Computed values

Crystal & Symmetry & Functional & Result \\
\hline
Ba2PdPt3Ga4 & P-4m2 & DFT (r2SCAN) & DOS at E_F with SOC 0.51 per eV per atom \\
Hf4BTe5 & C2/m & r2SCAN+rVV10 & unscreened intraband plasma energy 2.46 eV; minimum unscreened ħω_p over polarizations 1.57 eV; lowest plasmon energy 18.26 eV; solar absorptance of an opaque sample 58 %; daylight transmittance of a 10 nm film 44 %; spectral width of the indefinite-permittivity range 0.00 eV \\
Rb3La3PuS8 & R-3m & hybrid DFT (HSE06) & computed smallest valence-to-conduction band separation at the same k-point 2.14 eV \\
Sr2MgAg3Bi4 & P-4m2 & r2SCAN+rVV10 & absorptive part of the interband relative permittivity at 3 eV 16; absorptive part of the interband relative permittivity at 5 eV 6.2 \\